r2SCAN with HSE06's opening predicts that a-SiO₂/largely crystalline HfO₂ with a dipole layer of mixed oxide, 75% Pr plus 25% Zr (remark: a learned potential made the glass; 4f levels left out) has a theoretical slab E_g of 4.973 eV.